First-principles data

GaBi in Cmcm, orthorhombic by r²SCAN+rVV10 -> CIELAB lightness L* 94, CIE a* 0.00, yellowness (b*) 1, CIELAB chroma C* 1
Fe5Ru3O15 in P6322 by r²SCAN+U -> D_calc 5.83 g cm⁻³, energy relative to the most stable decomposition products 49 meV atom⁻¹
hcp Y in P63/mmc by r2SCAN meta-GGA -> density of states N(E) averaged over approximately EF ± 0.4 eV 1.643 states/eV per atom
Ca8Bi3Sb3 in C2, monoclinic, absolute temperature 300 K by r²SCAN+rVV10 (remark: metallic, and in good metals electrons carry most of the heat; the lattice part leaves out scattering by electrons, so may be too high) -> intragranular κ_lat along the a axis (grain size 100 nm) 0.82 W/m·K, b-axis κph within one 100 nm crystallite 0.79 W/m·K, grain-interior phonon thermal conductivity parallel to c at 100 nm grain size 0.80 W/m·K
C18H16N4Pt in C2/c, monoclinic by r²SCAN+rVV10 shifted to the HSE06 gap -> n∞ 1.91, ε∞ 3.64, 589 nm refractive index 1.99, birefringence in the long-wavelength limit 0.303, Δn(589 nm) 0.392, νd 14
C7H14ClN10NdO6 in P-1, triclinic, hydrogen-site vacancy, site multiplicity 2, Wyckoff letter i, coordinates 0.48, 0.34, 0.74 by HSE06 hybrid DFT (remark: 4f levels left out) -> (0/-) acceptor level above the valence band 2.05 eV, (0/-) acceptor level below the conduction band 3.28 eV
NiPdCuZn in F-43m, cubic by r2SCAN meta-GGA (remark: metallic, and in good metals electrons carry most of the heat) -> bulk-to-shear modulus ratio 3.21, speed of longitudinal sound waves 5.02 km s⁻¹, S-wave velocity VS 2.35 km s⁻¹, vm 2.65 km s⁻¹, Debye temperature θD 340 K, lower limit of lattice thermal conductivity 1.0 W/m·K
In(101) on YF3(111) (β-YF3 structure) by r²SCAN+rVV10 -> equilibrium interfacial distance d0 2.27 Å
CmIO5 in C2/c, monoclinic by r2SCAN meta-GGA -> density of states effective mass for electrons 0.54 m₀, effective density of states in the conduction band at 300 K 1e+19 cm^-3, energy of the next same-spin conduction band above the lowest conduction band 1.79 eV, hole mass 5.2 m₀, density of states effective mass of holes 8.2 m₀, effective valence band density of states (300 K) 5.9e+20 cm^-3
C7H6Cl2N2O in P2_1/c, monoclinic by r²SCAN+rVV10 -> average volume per atom 11.2 Å^3/atom
PbC4NH5S2 in P-1, holes by r²SCAN + SOC -> peak relaxation-time-normalized power factor at 300 K 15 ×10¹⁰ W/(m K² s), peak relaxation-time-normalized power factor at 600 K 29 ×10¹⁰ W/(m K² s), peak relaxation-time-normalized power factor at 900 K 37 ×10¹⁰ W/(m K² s)
Sr3InP3 in Pnma, orthorhombic by r²SCAN+rVV10 -> elastic modulus c44 35.2 GPa, elastic modulus c55 30.5 GPa, elastic modulus c66 28.7 GPa
Ni5Al6O14 in C2/m, temperature: 300 by r2SCAN meta-GGA (remark: without scattering by spins) -> κL along the highest-κ direction at 300 K (r2SCAN, BTE) 21.82 W/m·K, average LTC at 300 K excluding isotope scattering, from r2SCAN Boltzmann transport calculations 15.20 W/m·K, lattice thermal conductivity along the a axis at 300 K from the Boltzmann transport equation with r2SCAN 13.10 W/m·K, b-axis κl at T = 300 K obtained by solving the BTE with the r²SCAN functional 21.82 W/m·K, c-axis lattice thermal conductivity at 300 K from the Boltzmann transport equation with r2SCAN 9.68 W/m·K
V2GaC MAX phase, aluminum at the gallium position, 1 out of 8 by r2SCAN meta-GGA -> density of states N(E) averaged over approximately EF ± 0.4 eV 0.557 states/eV per atom
PbIBr in Pnma, orthorhombic, oxygen at the iodine position, optimal growth conditions for forming the defect by r²SCAN+rVV10 with HSE06 band edges (remark: further charges may be stable) -> formation energy for EF in the middle of the band gap 1.80 eV
BaOs2O8 in C2/m by r²SCAN+rVV10 -> E_above_hull 56 meV atom⁻¹, cohesive energy Ec 5.32 eV atom⁻¹, D_calc 6.30 g cm⁻³, DFT+SOC formation energy -1.482 eV atom⁻¹
ErMoO4Cl in C2/m, monoclinic, interstitial oxygen, optimal growth conditions for forming the defect by r²SCAN with HSE06 band edges -> formation energy for EF in the middle of the band gap 3.05 eV
Re3S4Br in P2_1/c, monoclinic by r2SCAN meta-GGA -> elastic modulus c46 -7.5 GPa
KNbTe2 in P-6m2, hexagonal by DFT (PBEsol) (remark: doubtful) -> hole conductivity effective mass (directional harmonic mean) 0.796 m₀
TaTe2Br6 in P-1, triclinic by HSE06 hybrid DFT -> calculated energy band gap 1.31 eV
TiMo2, (110)-cut slab, thickness ≈ 11 Å, Nb substituted for the outermost Ti by r2SCAN meta-GGA -> workfunction 4.55 eV
YFe2I8 in C2/m by r²SCAN+U+rVV10 -> E_above_hull 151 meV atom⁻¹, D_calc 3.91 g cm⁻³, DFT+SOC formation energy -0.661 eV atom⁻¹
Ag2CdP8 in P21/c, temperature: 300, bands: hse06, carriers: holes, doping: 19 by strained cells' stresses (r²SCAN+rVV10) -> longitudinal modulus used as AMSET input 113 GPa
Cu3Zn2Ga in Cmmm by r2SCAN meta-GGA -> density of states at the Fermi energy 0.19 per eV per atom
In3GaSe4 in P3m1, trigonal, -1.6% [11-20] uniaxial strain by DFT-LDA -> effective mass of electrons 0.07 m₀
CeRhAs in Pnma, orthorhombic, (101) facet, As-terminated, with Rh beneath by r2SCAN meta-GGA -> azimuthally averaged tensile surface stress 0.7 N/m
Sr7CrTa4V4O24 in Cmm2 by HSE06 hybrid DFT -> average volume per atom 12.5 Å^3/atom
Y4Al4O11 in Pm, holes by r²SCAN + SOC -> Seebeck coefficient at 600 K and a carrier concentration of 1e+18 cm⁻³ 619 uV/K, Seebeck coefficient at 600 K and a carrier concentration of 1e+19 cm⁻³ 421 uV/K, Seebeck coefficient at 600 K and a carrier concentration of 1e+20 cm⁻³ 230 uV/K, Seebeck coefficient at 600 K and a carrier concentration of 1e+21 cm⁻³ 70 uV/K
Co8Sn in I4/mmm by r2SCAN meta-GGA -> D_calc 9.19 g cm⁻³, energy relative to the most stable decomposition products 96 meV atom⁻¹, cohesive energy Ec 4.47 eV atom⁻¹, electronic density of states at the Fermi level N(EF) 0.53 per eV per atom
Tl3V2Cl7 in Cmmm, orthorhombic by r²SCAN+U+rVV10 -> density of states effective mass for electrons 1.1 m₀, effective density of states in the conduction band at 300 K 3.1e+19 cm^-3, energy of the next same-spin conduction band above the lowest conduction band 0.08 eV, hole mass 7.5 m₀, density of states effective mass of holes 9.3 m₀, effective valence band density of states (300 K) 7.1e+20 cm^-3
Bi4Te3S3 in R3m, rhombohedral by r²SCAN's bands fitted to HSE06's (with spin-orbit coupling) -> Eg used (HSE06+SOC) 0.06 eV
RuNi2Pt2Pd in P4/mmm, tetragonal, +1% isotropic strain within the (001) plane by r2SCAN meta-GGA (remark: doubtful) -> net magnetic moment μ 0.26 μ_B/atom